First-principles data

BaLaCu10 [Pmmm] by r²SCAN → La quadrupolar coupling constant C_Q (absolute value) 64.4 MHz, max. NQR freq. (La) 13.8 MHz
RbAg3Br4 [I-42m] by r2SCAN+rVV10 → Br quadrupolar coupling constant C_Q (absolute value) 128 MHz, max. NQR freq. (Br) 71.3 MHz